DFT results

monoclinic Ba4 P1 Sn1 [C2/c] by r²SCAN => unit cell volume (Z = 4) 1137 Å³, volume per atom 47.38 Å³
orthorhombic Se5 Ta1 V1 [Pmn2_1] by r2SCAN+D3(BJ) => unit-cell volume (Z = 2) 423.2 Å³
cubic Cd3 Zn1 [Pm-3m] by LAK => cell volume 88.60 Å³, number of atoms in the cell 4
orthorhombic MgSiN2 [Pna21] by LDA => unit cell volume (16 atoms) 166.4 Å³, volume per atom 10.40 Å³